hybrid DFT (HSE06) predicts that Cs₃TlZn₂Br₈ [No. 164] has a theoretical E_gap of 4.11 eV.

hybrid DFT (HSE06) gives ordered GdI₀.₅Cl₂.₅ [No. 6] a theoretical E_gap of 3.75 eV.

GW (G₀W₀@r2SCAN) gives AgZn₂GaTe₄ [No. 121] a theoretical E_gap of 1.86 eV.

hybrid DFT (HSE06) predicts that OsSb₂O₆ [No. 15] has a theoretical E_gap of 1.78 eV.